Calculated properties

Pb2STe (Pmc21) | WC | volume of the conventional unit cell: 288.4 Å³ | number of atoms in the cell: 8